r2SCAN+U+rVV10 gives Np2VCl8 (No. 12) an in-plane hole effective mass m*_h,∥ of 5.7 mₑ, a density of states effective mass of holes of 10 mₑ, an effective DOS N_v (T = 300 K) of 8.2e+20 per cm³, a valence-band separation E_v1 − E_v2 within the VBM spin channel of 0.00 eV and an absolute VBM↑–VBM↓ separation of 0.16 eV.